Computed values

Task: estimate the PBEsol with spin–orbit coupling result for tetragonal AuBaGe<sub>3</sub> [#107].
Answer: phonon energy below which half of the resistivity at 77 K lies 11 meV

Q: What does r2SCAN meta-GGA give for orthorhombic Ge<sub>4</sub>Ni<sub>4</sub>Pr<sub>3</sub> [#71]?
A: The phonon energy below which half of the resistivity at 77 K lies is 11 meV.

Q: What does r2SCAN meta-GGA give for tetragonal LaPt<sub>2</sub>Zn<sub>2</sub> [#139]?
A: The phonon energy below which half of the resistivity at 77 K lies is 6.0 meV.

Task: estimate the r2SCAN meta-GGA result for L12 NbZn<sub>3</sub> [#221].
Answer: phonon energy below which half of the resistivity at 77 K lies 16 meV

Task: estimate the PBEsol with spin–orbit coupling result for rhombohedral Li<sub>5</sub>Tl<sub>2</sub> [#166].
Answer: phonon energy below which half of the resistivity at 77 K lies 5.4 meV

Q: What does PBEsol with spin–orbit coupling give for cubic HfSn [#198]?
A: The phonon energy below which half of the resistivity at 77 K lies is 7.1 meV.

Q: What does r2SCAN meta-GGA give for B2 RhSc?
A: The phonon energy below which half of the resistivity at 77 K lies is 15 meV.

Q: What does PBEsol with spin–orbit coupling give for Li2AgSn [F-43m]?
A: The phonon energy below which half of the resistivity at 77 K lies is 8.5 meV.

Q: What does r2SCAN meta-GGA give for Ca6RhAg2 [P-62m]?
A: The phonon energy below which half of the resistivity at 77 K lies is 7.9 meV.